Computed values

The (101) surface of PtGaSi [P4/nmm] (10.1 Å film) was studied in r2SCAN+rVV10 (remark: doubtful), where its density of electronic states g(E) within roughly 0.2 eV on either side of the Fermi level equals 0.451 states/eV per atom.
Within r2SCAN, omega-RhCu2Al7 is found to have a Rh-site Vzz of 0.92 ×10²¹ V/m², an EFG asymmetry (Rh) of 0.00, a Cu-site Vzz of -1.48 ×10²¹ V/m², an EFG asymmetry (Cu) of 0.09, a magnitude of CQ(Cu) of 7.86 MHz and a highest-frequency Cu NQR line of 3.94 MHz.
CaCuAs2 [Pnma] was studied in r2SCAN, where its density ρ equals 5.28 g/cm3, its formation energy ΔEcp relative to the most competing phases equals 28 meV per atom, its cohesion energy equals 3.61 eV per atom and its total DOS at the Fermi energy equals 0.50 per eV per atom.
Within r2SCAN, SrCu4S3 [Cmcm] is found to have a Sr-site Vzz of 1.62 ×10²¹ V/m², an EFG asymmetry (Sr) of 0.62, a magnitude of CQ(Sr) of 12.0 MHz and a highest-frequency Sr NQR line of 1.93 MHz.